Simulation summary

r2SCAN gives Ag2InLa2 (space group #65) a worst-axis ρ_0λ of 23.9 ×10⁻¹⁶ Ω m².
r2SCAN predicts that YTaGe (space group I4/mmm) has a worst-axis ρ_0λ of 55.5 ×10⁻¹⁶ Ω m².
r2SCAN predicts that TiRuIrPt (space group Pmmm) has a worst-axis ρ_0λ of 9.69 ×10⁻¹⁶ Ω m².
r2SCAN predicts that Ag5Au4Pd2 (space group #10) has a worst-axis ρ_0λ of 23.3 ×10⁻¹⁶ Ω m².